DFT results

Crystal	Space group	Functional	Result
Tl$_{2}$CaSnO$_{6}$	No. 146	r²SCAN	tin 5p occupation number per atom 0.9; barycentre of the filled part of the Sn 5p band referenced to the valence band edge E$_{v}$ -3.12 eV; oxygen 2p occupation number per atom 5.0; barycentre of the filled part of the O 2p band referenced to the valence band edge E$_{v}$ -1.68 eV
CeNpAsO	No. 4	r2SCAN+rVV10	neptunium 5f occupation number per atom 4.1; occupied Np 5f band center relative to the Fermi level -1.15 eV; arsenic 4s occupation number per atom 1.4; occupied As 4s band center relative to the Fermi level -10.63 eV; arsenic 4p occupation number per atom 3.7; occupied As 4p band center relative to the Fermi level -2.68 eV
Rb$_{2}$OsBr$_{4}$Cl$_{2}$	No. 12	r2SCAN+rVV10	chlorine 3p occupation number per atom 5.4; barycentre of the filled part of the Cl 3p band referenced to the valence band edge E$_{v}$ -3.51 eV
LaCu2Ga2	I4/mmm	r²SCAN	lanthanum 5d occupation number per atom 2.2; occupied La 5d band center relative to the Fermi level -2.23 eV; lanthanum 4f occupation number per atom 0.2; occupied La 4f band center relative to the Fermi level -1.66 eV; copper 3d occupation number per atom 9.7; occupied Cu 3d band center relative to the Fermi level -3.23 eV
Ba2As3O6Br	P21/m	r²SCAN	barium 5p occupation number per atom 5.9; barycentre of the filled part of the Ba 5p band referenced to the valence band edge E$_{v}$ -11.02 eV; arsenic 4s occupation number per atom 1.3; barycentre of the filled part of the As 4s band referenced to the valence band edge E$_{v}$ -6.93 eV; arsenic 4p occupation number per atom 1.8; barycentre of the filled part of the As 4p band referenced to the valence band edge E$_{v}$ -3.77 eV
LaInBi$_{2}$	No. 123	r2SCAN+rVV10	lanthanum 5d occupation number per atom 2.3; occupied La 5d band center relative to the Fermi level -1.95 eV; lanthanum 4f occupation number per atom 0.2; occupied La 4f band center relative to the Fermi level -1.26 eV; indium 5s occupation number per atom 1.5; occupied In 5s band center relative to the Fermi level -4.62 eV
Ba$_{5}$La$_{3}$Te$_{8}$	No. 166	r2SCAN+rVV10	barium 5p occupation number per atom 6.0; occupied Ba 5p band center relative to the Fermi level -14.59 eV; lanthanum 5d occupation number per atom 2.1; lanthanum 4f occupation number per atom 0.2; occupied La 4f band center relative to the Fermi level -2.56 eV; tellurium 5s occupation number per atom 1.8
SrLa$_{2}$Te$_{4}$	No. 74	r2SCAN+rVV10	lanthanum 5d occupation number per atom 1.8; lanthanum 4f occupation number per atom 0.2; barycentre of the filled part of the La 4f band referenced to the valence band edge E$_{v}$ -0.89 eV; tellurium 5s occupation number per atom 1.8; barycentre of the filled part of the Te 5s band referenced to the valence band edge E$_{v}$ -9.86 eV; tellurium 5p occupation number per atom 4.8